Computed values

Pt$_8$PdRh$_4$ in #12 by r2SCAN with spin–orbit coupling → upper bound on (BH)_max 36 kJ/m³, total spin magnetisation (μ₀M_spin) 0.43 T